Simulation summary

C5H12ClN3O2 in P21; r2SCAN+rVV10; average C Bader charge 0.69 e; average H Bader charge 0.31 e; average O Bader charge -1.27 e; average N Bader charge -1.27 e; average Cl Bader charge -0.77 e
BaTi2O5 in #5; DFT-r2SCAN; optical permittivity ε_opt 4.89; minimum optical phonon frequency at q = 0 73 cm⁻¹; highest optical phonon frequency for q → 0 including the nonanalytic term 888 cm⁻¹; average frequency of the IR-active modes 134 cm⁻¹
Zn8RhTi7N16 in #1; DFT-r2SCAN; computed band gap 0.50 eV
TbPtIn in #189; DFT-r2SCAN; modulus of rigidity 34.6 GPa; Young's modulus 94.1 GPa; Poisson's ratio 0.36; ρ_calc 12 g/cm³; hydrostatic bulk modulus 109 GPa; universal elastic anisotropy index 0.84
InGa4AlN6 in #156; LAK; computed minimum direct band gap 1.619 eV
RbZnInCl6 in P-31c; r2SCAN+rVV10; average Rb Bader charge 0.89 e; average Zn Bader charge 1.24 e; average In Bader charge 1.76 e; average Cl Bader charge -0.65 e
Ta4Nb3W in #123; PBEsol+DMFT; largest paramagnetic-state d-shell local moment at long times 0.132 Bohr magnetons; largest instantaneous d-shell magnetic moment 1.737 Bohr magnetons; quasiparticle mass renormalization 1.048
Ag2PdSnF8 in #2; r2SCAN shifted to the HSE06 gap; RI at 589 nm (vibration direction 43° from b) 1.61; refractive index at 589 nm at 23° to the c axis 1.67; refractive index at 589 nm for light polarized at 48° to a 1.90
NaBi3O4Br2(110) surface in #38, 5.9 Å film; DFT-r2SCAN; surface ionisation energy 5.14 eV
Mg8Ni2Rh in #12; DFT-r2SCAN; CIELAB lightness L* 80; CIELAB a* 1; yellowness (b*) -7; C*ab 7
LaYPdCu in #38; DFT-r2SCAN; dip position in the reflection spectrum 390 nm; reflectivity at the bottom of the spectral dip 39 %
Sc5Cu5O13 in #1, Zn substitutional on Cu (ZnCu) (site 5 of 5), 1 in 10; DFT-PBEsol (remark: doubtful: the cells may be in different spin or electronic states, so their differences needn't come from the stated change); computed E_LUMO − E_HOMO 0.000 eV
LaPd2Cu in #166; DFT-r2SCAN; real relative permittivity (n² − k²) at 633 nm -1.7; optical dielectric constant (imaginary part, 633 nm) 18
Nb4GeC2Sb in #187; DFT-r2SCAN; Drude plasma frequency 4.69 eV; RMS Fermi velocity 4.67 ×10⁵ m/s; product of electrical resistivity ρ and carrier mean free path λ 12.5 ×10⁻¹⁶ Ω m²; ħω_p,min 4.52 eV; largest principal value of ωp 5.00 eV; figure of merit ρλ along the optimal transport axis 11.8 ×10⁻¹⁶ Ω m²
Zr2ScNi3 in #71; DFT-r2SCAN; formation energy -0.43 eV atom⁻¹
Ba3Sn2S7 in #14; r2SCAN+rVV10; stiffness coefficient c11 61.9 GPa; stiffness coefficient c12 22.5 GPa; stiffness coefficient c13 22.4 GPa; stiffness coefficient c22 46.6 GPa; stiffness coefficient c23 27.1 GPa; stiffness coefficient c33 60.3 GPa
4H-Ge in #194, Ge self-interstitial (Ge_i), in the growth that favours it most; r2SCAN with HSE06 band edges (remark: further charges may be stable); defect formation energy at mid-gap 3.21 eV
hexagonal Mg(0001) on cubic V3Si(111); r2SCAN+rVV10; ideal work of separation 2.29 J m-2; shortest interatomic distance across the interface 2.74 Å; ΔΦ (Mg relative to V3Si) -0.0398 eV
2H delafossite CuAlO2; DFT-r2SCAN; mean linear CTE at room temperature 6.3 ppm/°C; mean coefficient of linear thermal expansion from 300 to 1000 K 8.2 ppm/°C; mean linear CTE at room temperature (full QHA) 6.5 ppm/°C; thermodynamic Gruneisen parameter (300 K) 1.14; isochoric temperature derivative of pressure at room temperature 3.3 MPa/K; ZPE-induced relative change in equilibrium volume 0.89 % of volume; vs experiment: CuAlO2 (delafossite, R-3m): linear thermal expansion coefficient = 4.1 10⁻⁶/K (along c)
Na2Se2 in P63/mmc; r2SCAN+rVV10; ΔE_hull 0.0 meV per atom; atomisation energy per atom 2.90 eV atom⁻¹; ρ_calc 3.43 g/cm³; vs experiment: density = 3.35 g/cm³ (Li2O2 type)
tetragonal PbTiO3(100) grown on monoclinic Al2O3(100); r2SCAN+rVV10 with HSE06 band edges; ΔEv (PbTiO3 relative to Al2O3) 1.20 eV; ΔEc (PbTiO3 relative to Al2O3) -2.58 eV
Ti3Zn2In2 in #65; DFT-r2SCAN; ρ_calc 6.70 g/cm³; E_hull (compound itself excluded from the hull) 86 meV per atom; atomisation energy per atom 3.31 eV atom⁻¹; electronic density of states at the Fermi level N(EF) 0.55 per eV per atom
SrCaMg4 in F-43m; DFT-r2SCAN; D(EF) 0.71 per eV per atom
WMoS2Te2 in #160, N substitutional on S (NS) (next to 3 Mo), 1 in 8; r2SCAN+rVV10; unit-cell edge length a 3.340 Å; lattice constant c 40.10 Å; avg. dopant–NN distance (3 neighbors) 1.986 Å; volume change per atom -0.973 %